Simulation summary

DFT (r2SCAN) gives N₇Th₂U₂ (Fd-3m) a conventional cell volume (Z = 8) of 1312 Å³.
BEEF-vdW predicts that Cu₃InO₆ (Cmmm) (remark: doubtful) has a conventional cell volume (20 atoms) of 221.7 Å³.
MACE-MPA-0 (machine-learned potential) gives HfPt2Ni (P4/mmm) a conventional cell volume (Z = 1) of 61.02 Å³.
r²SCAN+rVV10 predicts that AgCl₆Na₂Tl₃ (C2/m) has a conventional cell volume of 625.0 Å³ and a number of atoms in the cell of 24.
DFT (r2SCAN) predicts that ScGa4AlN6 (P3m1) has a conventional cell volume (12 atoms) of 140.5 Å³ and a volume per atom of 11.71 Å³.
DFT (r2SCAN) predicts that BaF₆KSc (P3m1) has a conventional cell volume of 134.1 Å³ and a number of atoms in the cell of 9.
DFT (r2SCAN) gives BaBr₃Cs (Pnma) a conventional cell volume of 836.2 Å³, a number of formula units Z of 4 and a volume per atom of 41.81 Å³.
DFT (r2SCAN) gives M-O₄TaY (C2/c) a conventional cell volume of 294.5 Å³, a number of formula units Z of 4 and a volume per atom of 12.27 Å³.
DFT-PBE gives TaVN2 (P4/mmm) (remark: doubtful) a conventional cell volume of 39.66 Å³ and a number of formula units Z of 1.
DFT (r2SCAN) gives CoGa₂La₈ (C2/m) a conventional cell volume of 657.1 Å³ and a number of formula units Z of 2.
PET-OMat-S+D3(BJ) (machine-learned potential) gives S₃Sb₂Sc₂Te₃ (Cm) a conventional cell volume of 532.7 Å³, a number of formula units Z of 2 and a volume per atom of 26.64 Å³.
r²SCAN+D4 gives LuBiTe3 (P3m1) a conventional cell volume (Z = 1) of 172.5 Å³.
DFT (r2SCAN) predicts that IrNi₄ (Immm) has a conventional cell volume of 114.7 Å³ and a number of formula units Z of 2.
DFT-PBE predicts that MoN₇Ti₃Zr₃ (Cm) has a conventional cell volume (28 atoms) of 303.2 Å³.
DFT (r2SCAN) predicts that AsNa₂O₄Rb (I-42m) has a conventional cell volume (16 atoms) of 249.4 Å³ and a volume per atom of 15.59 Å³.
MACE-MPA-0 (machine-learned potential) predicts that CuNi₃Sn₂ (P-6m2) has a conventional cell volume of 86.28 Å³ and a number of atoms in the cell of 6.